Calculated properties

Within r2SCAN+rVV10, La3CaTe4 (space group Cmmm) is found to have a volume of the conventional unit cell (16 atoms) of 532.0 Å³.

Within r²SCAN, Na2SrMg(PO4)2 (space group C2/c) is found to have a volume of the conventional unit cell (56 atoms) of 647.4 Å³.

Within GGA-PBEsol, Ge2BiSbS6 (space group Cm) is found to have a volume of the conventional unit cell of 427.1 Å³, a number of formula units Z of 2 and a volume per atom of 21.35 Å³.

CrK2H2O (space group Immm) was studied in r²SCAN, where its volume of the conventional unit cell (12 atoms) equals 201.4 Å³.

V2Ta3CN4 (space group P-6m2) was studied in SCAN, where its volume of the conventional unit cell (Z = 1) equals 100.1 Å³.

SnHgMgS4 (space group Imma) was studied in r²SCAN, where its volume of the conventional unit cell equals 627.8 Å³ and its number of formula units Z equals 4.

Sr3Mn2Sb2Te2 (space group R-3m) was studied in r2SCAN+rVV10, where its volume of the conventional unit cell (hexagonal axes, 27 atoms) equals 860.2 Å³.

KLiTlTaSe4 (space group I222) was studied in PET-OMAD-S+D3(BJ) (machine-learned potential), where its volume of the conventional unit cell equals 395.9 Å³ and its number of atoms in the cell equals 16.

Sn2InAg7 (space group C2/m) was studied in GGA-PBEsol, where its volume of the conventional unit cell (Z = 2) equals 370.9 Å³ and its volume per atom equals 18.55 Å³.

Within CHGNet 0.3.0 (machine-learned potential), Be12Pt (space group I4/mmm) is found to have a volume of the conventional unit cell of 219.1 Å³ and a number of formula units Z of 2.

Within r²SCAN, Al3LiCs2F12 (space group R-3m) is found to have a volume of the conventional unit cell (hexagonal axes, Z = 3) of 736.6 Å³.

Within r2SCAN+rVV10, Rb3SnBiH2 (space group R3m) is found to have a volume of the conventional unit cell (hexagonal axes) of 686.3 Å³, a number of atoms in the cell of 21 and a volume per atom of 32.68 Å³.

CdLi2GeSe4 (space group I-42m) was studied in r²SCAN, where its volume of the conventional unit cell equals 361.6 Å³, its number of formula units Z equals 2 and its volume per atom equals 22.60 Å³.

Within r2SCAN+rVV10, ZnIn2S4 (zinc indium sulfide) (space group Pc) is found to have a volume of the conventional unit cell of 332.6 Å³ and a number of formula units Z of 2.

Within GGA-PBE, AlGa3O6 (space group Cm) is found to have a volume of the conventional unit cell of 214.3 Å³ and a number of formula units Z of 2.

Within r²SCAN, Sn3InNi12 (space group P4/mmm) is found to have a volume of the conventional unit cell of 201.1 Å³ and a number of atoms in the cell of 16.